## fcc molybdenum
AM05+SOC results
density of states within about 0.2 eV of the Fermi level: 1.290 states/eV per atom
mean Fermi velocity: 5.253 10⁵ m/s

## Cr4Cu2CN [Pmm2]
PBEsol results
longest distance from C to its first shell of neighbours: 1.971 Å

## NiGeIrO6 [P-31c]
r2SCAN results
Curie Weiss temperature: -481 K

## ordered Mg0.5Hg0.5S [R-3m]
vdW-DF-C09 results
remark: without LO-TO splitting
highest zone-center phonon frequency: 385 cm-1

## La2YInO6 [P2_1/c]
r2SCAN results
electrons per atom (filled shells, In 5s): 0.5
band centre from the valence band top (filled shells, In 5s): -4.47 eV
electrons per atom (filled shells, In 5p): 0.7
band centre from the valence band top (filled shells, In 5p): -2.64 eV
electrons per atom (filled shells, O 2p): 4.9
band centre from the valence band top (filled shells, O 2p): -1.40 eV

## MgHfRuRh [F-43m]
r2SCAN results
mean Bader charge (Mg): 1.59 e
mean Bader charge (Hf): 1.57 e
mean Bader charge (Ru): -1.53 e
mean Bader charge (Rh): -1.62 e

## CuGeAsSe (01-12) [R3m], AsSe termination above CuGe and, on the other side, CuGe termination above AsSe
r2SCAN results
mean surface energy: 0.54 J/m²
mean tensile surface stress averaged over directions: 1.1 N/m

## CoI3 [C2/m]
HSE06 results
computed smallest direct gap: 1.677 eV